Computed values

| crystal | symmetry | functional | result |
|---|---|---|---|
| PdIn2 | No. 225 | r²SCAN | bulk modulus B 90 GPa |
| Ta5Cu | No. 65 | HISS | lowest zone-center optical phonon frequency (negative if imaginary) 77.99 cm⁻¹ |
| Rh2MnIn | No. 123 | r²SCAN | net magnetic moment μ 1.17 μB/atom |
| Bi2Ge3Se6 | No. 160 | r²SCAN+rVV10 | pressure coefficient of the highest-frequency mode 3.4 cm-1/GPa; Grüneisen parameter of the highest-frequency mode 0.44; smallest Gruneisen parameter of phonon modes at 50 cm-1 and above -0.39; modulus of volume elasticity 30 GPa |
| Ba4WN4Cl2 | No. 11 | HSE | high-frequency dielectric constant ε∞ 3.89; refractive index 1.97; Δn 0.099; reflectance in the transparent region below the gap 0.107; electronic polarizability volume 31.9 Å³ per formula unit |
| Mg2Al3CrS8 | No. 166 | r²SCAN | ΔE_hull 12 meV atom⁻¹; atomisation energy per atom 4.30 eV/atom; mass density 2.76 g cm⁻³ |
| Tl2CrO4 | No. 12 | r²SCAN | Fröhlich α (electrons) 7.70; hole Fröhlich parameter αh 6.36; average LO phonon energy 22 meV |
| antiperovskite Sr3BiN | - | r²SCAN+rVV10 | volume 28.1 Å³/atom |